amorphous Ta2O5-GeO2-HfO2 (molar ratio 28.2:51.3:20.5) by r2SCAN+rVV10 (remark: a learned potential made the glass) → density (d) 6.374 g/cm^3, tensile modulus 80.981 GPa, mean cationic coordination number ⟨CN⟩ 5.147, average distance between bonded atoms 1.915 Å, per-atom formation energy -2.627 eV per atom
pentlandite-type Co8FeS8 by r²SCAN → theoretical density 5.72 g/cm^3
amorphous Ni50Ti28N22 by r²SCAN (remark: a learned potential made the glass; the alloy has partly unmixed; some cells are partly ordered) → mass per unit volume 6.82 g/cm^3
caesium cyanide [#160] by r²SCAN → theoretical density 3.46 g/cm^3, energy above the convex hull of competing phases 89 meV/atom, cohesive energy of the solid 4.74 eV per atom; vs experimental value: CsCN (cubic, Pm-3m): density = 3.34 g/cm³ (298 K)
V2CrFe9 [#123] by r²SCAN (remark: doubtful) → theoretical density 7.575 g/cm^3, average nearest-neighbor distance 2.485 Å, lattice parameter a 3.514 Å, c-axis lattice parameter 11.65 Å, Fe-site bond length averaged over the 12 nearest neighbours 2.574 Å
SrZrN2 [#129] by r²SCAN → theoretical density 5.05 g/cm^3, energy above the convex hull of competing phases -88 meV/atom, cohesive energy of the solid 5.83 eV per atom
stannous selenide [#187] by PBEsol → theoretical density 6.317 g/cm^3, average nearest-neighbor distance 2.987 Å, lattice parameter a 3.931 Å, c-axis lattice parameter 3.883 Å, Sn-site bond length averaged over the 6 nearest neighbours 2.987 Å; vs experimental value: SnSe (orthorhombic distorted rock salt, Pnma): density = 6.18 g/cm³ (300 K)
V6PdSi [#200] by r²SCAN → theoretical density 6.881 g/cm^3, average nearest-neighbor distance 2.405 Å, lattice parameter a 4.736 Å, Pd-site bond length averaged over the 12 nearest neighbours 2.657 Å